Computed values

Cd2Ge2AsP3 (C2, #5) was studied in r2SCAN, where its Kurtz–Perry effective second-harmonic generation coefficient d_KP equals 135 pm/V, its maximum SHG coefficient d for parallel pump and harmonic polarizations equals 186 pm/V and its Miller δ equals 0.115 pm/V. HfSi2GeO8 (Cmmm, #65) was studied in r2SCAN+rVV10, where its enthalpy of formation equals -2.76 eV/atom. Pb2BiFeO6 (lead bismuth iron oxide) (C2/m, #12) was studied in r2SCAN+U shifted to the HSE06 gap, where its calculated E_onset − E_g equals 0.28 eV, its photon energy at which the direct absorption coefficient reaches 10 μm⁻¹ equals 2.62 eV, its α_dir(589 nm) equals 0.82 per μm and its photovoltaic efficiency limit of a 0.5 μm film from direct optical transitions equals 17.0 %. Antisite silver on the barium sublattice in BaAgSb (barium silver antimonide) (P63/mmc, #194) (growth conditions most conducive to defect formation) was studied in r2SCAN+rVV10 with HSE06 band edges, where its formation energy in the 0 charge state with the Fermi level at the valence band maximum equals 1.08 eV, its formation energy in the -1 charge state with the Fermi level at the valence band maximum equals 1.09 eV, its formation energy in the -2 charge state with the Fermi level at the valence band maximum equals 1.98 eV and its formation energy in the -3 charge state with the Fermi level at the valence band maximum equals 2.89 eV. CsLaIr4Si4 (cesium lanthanum iridium silicide) (P4/nmm, #129) was studied in r2SCAN, where its enthalpy of formation equals -0.82 eV/atom. Within r2SCAN, Sc2Ta3C4 (C2/m) is found to have a bulk modulus K of 214 GPa. Within r2SCAN+rVV10 with HSE06 band edges, a missing barium atom in BaP2 (barium phosphide) (P21/c, #14) (Wyckoff site 2a, (x, y, z) = (0, 0, 0), atomic chemical potentials minimizing the defect formation energy) is found to have a formation energy for E_F in the middle of the band gap of 1.41 eV. Within r2SCAN+U, Ca3Mn2O6 (calcium manganese oxide) (I4/mmm, #139) (remark: without LO-TO splitting) is found to have an ω_max(Γ) of 643 cm-1. CuAl5Se8 (copper aluminum selenide) (F-43m, #216) was studied in r2SCAN, where its VB1–VB2 splitting equals 0.00 eV. Conduction electrons in SrTeS2 (C2/c, #15) was studied in r2SCAN+SOC (remark: The undoped crystal's own electrons and holes change the coefficient by 10 μV/K or more up to 10¹⁸ per cm³ at 900 K, and the second set's often at heavier doping and lower temperature too. Those values hang on the gap, and on giving electrons and holes the same relaxation time. r2SCAN usually makes a gap too narrow. HSE06 gives these bands a gap of 1.45 eV), where its thermoelectric power at 600 K and a carrier density of 1e+18 cm⁻³ equals -558 μV/K, its thermoelectric power at 600 K and a carrier density of 1e+19 cm⁻³ equals -363 μV/K, its thermoelectric power at 600 K and a carrier density of 1e+20 cm⁻³ equals -191 μV/K and its thermoelectric power at 600 K and a carrier density of 1e+21 cm⁻³ equals -94 μV/K. Within r2SCAN, BiPO4 (P21/m) (at 600 K) is found to have a median heat-carrier MFP of 6.4 nm, a median group velocity of heat-carrying phonons of 2.3 km s⁻¹ and a median phonon lifetime (heat-carrying modes) of 2.9 ps. Within r2SCAN, the Mo 3d core level of W7MoSe16 (P-6m2) (reference: molybdenum, in space group 229) is found to have a binding energy with respect to the top of the valence band of 228.22 eV, a binding energy shift ΔE_B of 0.32 eV, an initial-state core-level shift of 0.19 eV and a final-state contribution to the core-level shift of 0.13 eV. Mg2CrB6 (magnesium chromium boride) (Pbam, #55) was studied in r2SCAN, where its chromium electric field gradient (V_zz) equals -2.43 ×10²¹ V/m², its asymmetry parameter of the electric field gradient at Cr equals 0.52, its magnitude of the Cr quadrupole coupling constant equals 8.82 MHz and its highest ν_NQR(Cr) equals 4.61 MHz. intermetallic Ni2PbGa2 (P63/mmc, #194) was studied in HSE06, where its enthalpy of formation equals -0.16 eV/atom. Ta2Se8I (I422, #97) was studied in HSE06, where its calculated VBM–CBM gap equals 0.00 eV. As measured, Ta2Se8I (I422) has a band gap of 0.26 eV (Peierls gap 2Δ of the charge-density-wave state). Within r2SCAN, T-Mg3Mn2Al18 is found to have an enthalpy of formation of -0.09 eV/atom. CaPdAlSi2 (I-4m2) (+3.6% biaxial strain in the (100) plane) was studied in r2SCAN, where its wavenumber of the lowest-lying optical phonon at the Brillouin zone centre (negative if imaginary) equals 63.95 cm-1. Rh2In2Ga (P4/mbm) was studied in r2SCAN, where its wavelength of the dip in reflectivity equals 400 nm and its reflectance at the dip minimum equals 36 %. C2N2 (Pbca) (at 3 GPa) was studied in HSE06+D3, where its wavenumber of the lowest-lying optical phonon at the Brillouin zone centre (negative if imaginary) equals 65.48 cm-1. intermetallic LaRh3Al2 (P6/mmm, #191) was studied in r2SCAN, where its elastic tensor component C11 equals 243 GPa, its elastic tensor component C12 equals 71.1 GPa, its elastic tensor component C13 equals 112 GPa, its elastic tensor component C33 equals 244 GPa and its elastic tensor component C44 equals 70.8 GPa. Within r2SCAN, BaNi3Ge2 (barium nickel germanide) (P63/mmc, #194) is found to have a n(Ba 5p) per atom summed over filled states of 5.9, a centroid of the occupied Ba 5p PDOS (E_F = 0) of -13.73 eV, a n(Ni 3d) per atom summed over filled states of 8.9, a centroid of the occupied Ni 3d PDOS (E_F = 0) of -1.87 eV, a n(Ge 4s) per atom summed over filled states of 1.6 and a centroid of the occupied Ge 4s PDOS (E_F = 0) of -8.92 eV. Within r2SCAN, CaTa2O6 (Pnma) is found to have a √⟨u²⟩ per Cartesian component for Ca at 298 K of 0.080 Å, a √⟨u²⟩ per Cartesian component for Ta at 298 K of 0.059 Å and a √⟨u²⟩ per Cartesian component for O at 298 K of 0.075 Å. A (010)-oriented surface of SrScAgSeTe2 (Cmcm, #63) (14.1 Å thick film) was studied in r2SCAN+D3(BJ)-ATM, where its surface EA equals 2.12 eV. Within HISS+SOC, 4Hb-tantalum disulfide is found to have a calculated VBM–CBM gap of 0.00 eV. intermetallic LuZn12 (C2/m, #12) was studied in r2SCAN, where its lattice constant a equals 10.06 Å, its unit cell dimension b equals 8.714 Å and its lattice constant c equals 5.106 Å. intermetallic ScNbPd6 (P4/mmm, #123) was studied in r2SCAN, where its minimum niobium–palladium bond distance d_min equals 2.76 Å, its Pd–Pd nearest-neighbor distance equals 2.76 Å and its minimum scandium–palladium bond distance d_min equals 2.79 Å. Within r2SCAN, La2Pd3Zn2 (C2/m) is found to have a volume-normalised absorption cross-section of a small spherical particle in water over 400–700 nm of 18 μm²/μm³ and a volume-normalised absorption cross-section of a small spherical particle in water over 700–1350 nm of 6.2 μm²/μm³. α-cobalt pyrophosphate was studied in r2SCAN+U, where its √⟨u²⟩ per Cartesian component for Co at 298 K equals 0.078 Å, its √⟨u²⟩ per Cartesian component for P at 298 K equals 0.066 Å and its √⟨u²⟩ per Cartesian component for O at 298 K equals 0.090 Å. ordered W0.25Mo0.75C (Pmn21, #31) was studied in HSE06, where its near-Fermi-level density of states (DOS, window half-width ≈ 0.4 eV) equals 0.150 states/eV per atom. CaMgTl2I6 (calcium magnesium thallium iodide) (Pm, #6) was studied in rVV10, where its calculated VBM–CBM gap equals 2.54 eV. A (10-11)-oriented surface of intermetallic YNiCu4 (P-6m2, #187) (YCu2-terminated, with Ni beneath) was studied in r2SCAN, where its WF equals 3.40 eV. Within r2SCAN, a missing oxygen atom neighboring an aluminum atom occupying a hafnium lattice site in ferroelectric orthorhombic hafnium oxide is found to have a charge-state transition level (1+/2+) referenced to the VBM of 0.06 eV, a charge-state transition level (0/1+) referenced to the VBM of 3.25 eV, a charge-state transition level (1−/0) referenced to the VBM of 3.66 eV and a charge-state transition level (3−/1−) referenced to the VBM of 4.91 eV.